DFT results

titanium palladium boride (TiPdB) (space group P3̄m1, No. 164) / r2SCAN+rVV10 / cell volume (Z = 2) 72.19 Å³